compound  symmetry  system  theory  mean frequency-normalised phonon linewidth at room temperature from MLIP-based Boltzmann transport [%]  relative coherence contribution to the lattice thermal conductivity at room temperature (BTE, machine-learned potential) [%]  four-phonon scattering rate normalized to the total rate for heat-carrying phonons at room temperature (BTE with MLP force constants) [%]  phonon mean free path at which the normalized cumulative κ_L reaches 0.5 (BTE with an MLFF, T = 300 K) [nm]
orthorhombic Au3MnMg2Sb3  No. 44  temperature: 300  Boltzmann equation in PET-OMat, on a structure that the potential relaxed and DFT didn't  2.87  5.78  21.7  34.5